First-principles data

CdF8Pb3 (Pm-3m, No. 221) was studied in PBEsol, where its unit cell volume (Z = 1) equals 191.4 Å³ and its volume per atom equals 15.95 Å³.

Within rMS-RPBEl, O4PtZn2 (Cmmm, No. 65) is found to have a unit cell volume (14 atoms) of 165.7 Å³.